* hexagonal Sc₃FeNa₂O₇ (space group P6₃/mmc): r²SCAN+U E(trial's own order) − E(lowest order found, collinear or not) 18.3 meV per magnetic atom, frozen-geometry noncollinear (NCL) energy gain 23.5 meV per magnetic atom, angle between the closest noncollinear magnetic moments 120 degrees, noncollinear stabilization energy relative to the most stable collinear configuration 18.3 meV per magnetic atom, noncoplanar stabilization energy relative to the most stable coplanar or collinear spin configuration 0.0 meV per magnetic atom, ΔE = E(FM) − E(lowest order, noncollinear included) 289 meV per magnetic atom
* SrCa3Mg2Ir2O12 (space group Pn-3): r²SCAN E(trial's own order) − E(lowest order found, collinear or not) 6.0 meV per magnetic atom, frozen-geometry noncollinear (NCL) energy gain 2.6 meV per magnetic atom, angle between the closest noncollinear magnetic moments 95 degrees, noncollinear stabilization energy relative to the most stable collinear configuration 2.4 meV per magnetic atom, noncoplanar stabilization energy relative to the most stable coplanar or collinear spin configuration 0.0 meV per magnetic atom, magnetization allowing for noncollinear spins 0.00 T
* monoclinic Fe₄SI₆ (space group C2): r²SCAN+U+rVV10 E(trial's own order) − E(lowest order found, collinear or not) 0.0 meV per magnetic atom, frozen-geometry noncollinear (NCL) energy gain 0.0 meV per magnetic atom, noncollinear stabilization energy relative to the most stable collinear configuration 0.0 meV per magnetic atom, noncoplanar stabilization energy relative to the most stable coplanar or collinear spin configuration 0.0 meV per magnetic atom, ΔE = E(FM) − E(lowest order, noncollinear included) 39 meV per magnetic atom, magnetization allowing for noncollinear spins 0.00 T